First-principles data

- Sc4AuC2Bi (P-6m2): r2SCAN conventional cell volume (Z = 1) 142.5 Å³, volume per atom 17.81 Å³
- L12 Co₃Ta: MACE-MPA-0 (machine-learned potential) volume of the conventional unit cell 48.78 Å³, number of atoms in the cell 4
- tetragonal NbPdTa (P4/nmm): HISS cell volume V (Z = 2) 100.8 Å³, volume per atom 16.80 Å³
- monoclinic Ga₂IrSr₂ (C2/m): r2SCAN unit-cell volume (Z = 4) 513.1 Å³, volume per atom 25.65 Å³
- tetragonal Pb₅STe₄ (I4/mmm): PBE unit cell volume 677.3 Å³, number of formula units Z 2, volume per atom 33.87 Å³
- monoclinic Ba₂O₆RuTl (C2/m): r2SCAN unit cell volume 290.4 Å³, number of formula units Z 2, volume per atom 14.52 Å³
- orthorhombic As₄CdIn₄Se (Pmn2₁): r2SCAN cell volume V 570.6 Å³, number of atoms in the cell 20
- cubic AlCuNbNi (F-43m): LDA volume of the unit cell 207.7 Å³, number of atoms in the cell 16, volume per atom 12.98 Å³
- trigonal AlO₄V (P3₁21): r2SCAN cell volume (18 atoms) 278.5 Å³, volume per atom 15.47 Å³
- cubic BrK (Pm-3m): PBE volume of the unit cell 65.71 Å³, number of formula units Z 1, volume per atom 32.85 Å³
- cubic Ga₁₆Os₇Zr₆ (Fm-3m): r2SCAN cell volume V 1888 Å³, number of atoms in the cell 116
- cubic GaO₆SbSr₂ (Fm-3m): PET-OMat-S (machine-learned potential) cell volume V 508.8 Å³, number of atoms in the cell 40